- orthorhombic Dy3Mn2Si3 (space group Cmcm, No. 63): DFT-r2SCAN (remark: 4f moments left out) maximum local magnetic moment 3.48 μB, saturation magnetic polarisation Js 0.00 T, spin polarization ratio at the Fermi energy (absolute value) 0.00 %, lowest energy among non-FM spin configurations, referenced to FM -57 meV per magnetic atom